Simulation summary

In2BSb3 (I-4m2)
functional: PBEsol
unit-cell volume: 340.7 Å³
number of formula units Z: 2

A15 Mo<sub>3</sub>Ge
functional: BLYP
unit cell volume (8 atoms): 127.8 Å³

Mg4InNbO8 (F-43m)
functional: LAK
volume of the conventional unit cell: 647.5 Å³
number of formula units Z: 4

LiOsO3 (R-3c)
functional: r²SCAN+rVV10
unit cell volume (hexagonal axes, 30 atoms): 290.5 Å³

NaAlSeS (C2)
functional: HSE06
unit cell volume (16 atoms): 389.8 Å³
volume per atom: 24.36 Å³

Ti<sub>2</sub>Nb<sub>4</sub>Ni<sub>9</sub> (Cm)
functional: r²SCAN
unit-cell volume: 393.6 Å³
number of formula units Z: 2

Al<sub>2</sub>GeSe (I-42d)
functional: r²SCAN
volume of the conventional unit cell: 379.2 Å³
number of atoms in the cell: 16

Zn3HgSe4 (Amm2)
functional: PBEsol
unit cell volume: 402.4 Å³
number of formula units Z: 2
volume per atom: 25.15 Å³